Ti2Fe7 (Fmmm); PBEsol+DMFT; electronic specific heat coefficient 120.96 mJ/(mol K²)
L12 TaCo3 (Pm-3m), +1.5% biaxial strain in the (001) plane, other dimensions held; PBEsol+DMFT; electronic specific heat coefficient 12.504 mJ/(mol K²)